First-principles data

La2Au4Ga3Ge in P-4m2 by r²SCAN -> CIELAB lightness L* 80, a* coordinate in CIELAB color space -1, yellowness (b*) 7, C* value in CIELAB color space 8
CsCo2P2 in I4/mmm by r²SCAN -> CIELAB lightness L* 73, a* coordinate in CIELAB color space -4, yellowness (b*) 15, C* value in CIELAB color space 16
orthorhombic Ti4ZnBi intermetallic in No. 65 by r²SCAN -> CIELAB lightness L* 76, a* coordinate in CIELAB color space 2, yellowness (b*) 0.00, C* value in CIELAB color space 2
BaPdInGe2 in I4mm by r²SCAN -> CIELAB lightness L* 79, a* coordinate in CIELAB color space 2, yellowness (b*) 9, C* value in CIELAB color space 10
Ag2ZrIn in Fm-3m by r²SCAN -> CIELAB lightness L* 72, a* coordinate in CIELAB color space -4, yellowness (b*) 0.00, C* value in CIELAB color space 4
TaCrSi4 in C2/m by r²SCAN -> CIELAB lightness L* 76, a* coordinate in CIELAB color space -3, yellowness (b*) 2, C* value in CIELAB color space 3